Calculated properties

BaLi$_{3}$Zn$_{2}$ (Cmcm, no. 63) by r²SCAN => volume of the conventional unit cell (24 atoms) 567.1 Å³, volume per atom 23.63 Å³
LiNb3O8 (Cm) by SevenNet-0 (machine-learned potential) => volume of the conventional unit cell (Z = 2) 335.1 Å³, volume per atom 13.96 Å³
C$_{3}$K$_{2}$La$_{2}$O$_{12}$Si (Pm, no. 6) by SevenNet-0 (machine-learned potential) => unit cell volume (20 atoms) 294.6 Å³
PtS$_{4}$Se$_{2}$Ti$_{2}$ (P3m1, no. 156) by r²SCAN+D3(BJ) => cell volume 181.2 Å³, number of atoms in the cell 9, volume per atom 20.14 Å³
CuNi$_{2}$Sn (Pmmn, no. 59) by LDA => cell volume 98.73 Å³, number of atoms in the cell 8
O$_{7}$Sr$_{2}$V$_{2}$ (C2/m, no. 12) by PBEsol => unit cell volume 357.0 Å³, number of atoms in the cell 22
ordered Sn$_{0.5}$Ge$_{0.5}$ (F-43m, no. 216) by PBE => unit cell volume (8 atoms) 239.0 Å³, volume per atom 29.87 Å³
Hf6Nb2WIn3 (Cmmm) by optPBE-vdW => cell volume 501.5 Å³, number of formula units Z 2, volume per atom 20.90 Å³